Computed values

Within r²SCAN, In4RhSc5 (P4/mmm) is found to have an enthalpy of formation of -0.65 eV/atom.
Within r2SCAN-L, HgAgCuGeS3Te (P1) is found to have an enthalpy of formation of -0.25 eV/atom.